Crystal & Space group & Method & Result \\
\hline
Cd$_7$S$_5$Se$_2$ & C2/m, no. 12 & MACE-MPA-0 (machine-learned potential) & unit cell volume 607.5 Å³; number of atoms in the cell 28 \\
zinc-blende SiGe & F-43m & r2SCAN & unit cell volume 171.7 Å³; number of formula units Z 4 \\
PdPt5Cu2 & I4/mmm & HSE06 & unit cell volume 229.4 Å³; number of atoms in the cell 16 \\
CaPtH4 & Immm & PET-OMat-S+D3(BJ) (machine-learned potential) & unit cell volume (12 atoms) 123.6 Å³ \\